DFT results

r2SCAN meta-GGA run on Ta₂SrLi₂O₇ in I4/mmm finished: average Li Bader charge = 0.91 e, average Sr Bader charge = 1.64 e, average Ta Bader charge = 3.03 e, average O Bader charge = -1.36 e
r2SCAN meta-GGA run on SnPt₂La₂ in P4/mbm finished: average La Bader charge = 1.55 e, average Pt Bader charge = -1.36 e, average Sn Bader charge = -0.38 e